DFT results

* amorphous C64Si22H14 at 2.324 g/cm³: r2SCAN+rVV10 (remark: a learned potential made the glass) vibrational entropy at 300 K 0.998 k_B per atom, phonon zero-point energy 155 meV atom⁻¹